First-principles data

V2AlC(0001)/Nb3Te(111) interface; r2SCAN+rVV10; interface separation energy 4.29 J/m^2; shortest interatomic distance across the interface 2.59 Å; V_CPD 1.37 eV
Be2SnGeAs4 (#82), O_As center, at the chemical potential limit most favorable to the defect; r2SCAN with HSE06 band edges; formation energy ΔEf with the Fermi level at the center of the bandgap 3.29 eV
ZnS2C2O6F6 (#148); SevenNet-0 (machine-learned potential) (remark: doubtful: it includes the strain energy of another functional's geometry); ΔHf -1.43 eV per atom
Ag(100)/Rb2PtCl6(111) interface, lattice match 2; r2SCAN+rVV10; shortest interatomic distance across the interface 2.62 Å; interface dipole (ID) -0.652 eV